First-principles data

* monoclinic Ga$_{2}$InSb$_{3}$ (space group Cc), Ni$_{Ga}$ defect, 4a site, fractional coordinates 0.0, 0.42, -0.0, growth limit where the defect forms most readily: r2SCAN+rVV10 with HSE06 band edges formation energy at the VBM for charge state 0 1.52 eV, formation energy at the VBM for charge state -1 1.64 eV, formation energy at the VBM for charge state -2 2.33 eV, formation energy at the VBM for charge state -3 3.48 eV
* 3R-GaSe, N$_{Se}$ defect, 3a site, fractional coordinates 0, 0, 0.29, growth limit where the defect forms most readily: r2SCAN+rVV10 with HSE06 band edges formation energy at the VBM for charge state 0 2.31 eV, formation energy at the VBM for charge state -1 2.39 eV
* diopside (MgCaSi$_{2}$O$_{6}$) (space group C2/c), P$_{Si}$ defect, at the defect's most favorable μ limit: r2SCAN with HSE06 band edges (remark: further charges may be stable) formation energy at the VBM for charge state +1 -3.08 eV, formation energy at the VBM for charge state -1 6.94 eV
* cubic Zn$_{8}$Se$_{7}$S (space group F-43m), S$_{i}$ defect, at the defect's most favorable μ limit: r2SCAN with HSE06 band edges formation energy at the VBM for charge state +1 1.74 eV, formation energy at the VBM for charge state 0 2.05 eV, formation energy at the VBM for charge state -1 5.46 eV, formation energy at the VBM for charge state -2 7.31 eV
* monoclinic SnSiSe$_{3}$ (space group P2$_{1}$/c), Sn$_{Se}$ defect, 4e site at (0.51, 0.72, 0.81), most favorable growth conditions for the defect: r2SCAN+rVV10 with HSE06 band edges formation energy at the VBM for charge state +2 1.70 eV, formation energy at the VBM for charge state +1 1.45 eV, formation energy at the VBM for charge state 0 1.78 eV, formation energy at the VBM for charge state -1 2.88 eV, formation energy at the VBM for charge state -2 4.02 eV
* wurtzite GaN (space group P6$_{3}$mc), Zr$_{Ga}$ defect, at the defect's most favorable μ limit: r2SCAN with HSE06 band edges (remark: further charges may be stable) formation energy at the VBM for charge state +1 -0.87 eV, formation energy at the VBM for charge state 0 2.30 eV
* trigonal Zn$_{4}$CdS$_{5}$ (space group P3m1), N$_{S}$ defect, Wyckoff 1b, x = 1/3, y = 2/3, z = 0.39, at the chemical potential limit most favourable to the defect: r2SCAN with HSE06 band edges formation energy at the VBM for charge state 0 2.91 eV, formation energy at the VBM for charge state -1 3.14 eV
* triclinic Bi$_{2}$S$_{6}$O$_{21}$ (space group P-1), F$_{O}$ defect, Wyckoff 2i, x = 0.26, y = 0.72, z = 0.44, growth conditions giving the defect its lowest formation energy: r2SCAN with HSE06 band edges formation energy at the VBM for charge state +1 -2.03 eV, formation energy at the VBM for charge state 0 0.61 eV, formation energy at the VBM for charge state -1 3.94 eV
* triclinic Ag$_{10}$Si$_{3}$S$_{11}$ (space group P-1), S$_{Si}$ defect, Wyckoff 2i, x = 0.3, y = 0.51, z = 0.3, growth conditions giving the defect its lowest formation energy: r2SCAN with HSE06 band edges (remark: further charges may be stable) formation energy at the VBM for charge state 0 2.00 eV, formation energy at the VBM for charge state -1 2.94 eV, formation energy at the VBM for charge state -2 4.10 eV
* orthorhombic SnZnBaS$_{4}$ (space group Fdd2), Vac$_{Sn}$ defect, 16b (0.07 0.38 0.29), allowed μ$_{i}$ giving the lowest defect E$_{form}$: r2SCAN+rVV10 with HSE06 band edges (remark: further charges may be stable) formation energy at the VBM for charge state +2 -0.33 eV, formation energy at the VBM for charge state +1 0.90 eV, formation energy at the VBM for charge state 0 1.86 eV, formation energy at the VBM for charge state -1 4.56 eV, formation energy at the VBM for charge state -2 6.55 eV, formation energy at the VBM for charge state -3 9.52 eV
* wolframite-type TaScO$_{4}$ (space group P2/c), Pr$_{Sc}$ defect, at the defect's most favorable μ limit: r2SCAN with HSE06 band edges (remark: further charges may be stable) formation energy at the VBM for charge state +4 -1.65 eV, formation energy at the VBM for charge state +2 0.01 eV, formation energy at the VBM for charge state 0 0.98 eV
* brannerite-type ZnV2O6 (space group C2/m), Cl on O's site, site 4i at 0.35 0 0.89, in the growth that favours it most: r2SCAN with HSE06 band edges formation energy at the VBM for charge state +1 -1.22 eV, formation energy at the VBM for charge state 0 1.17 eV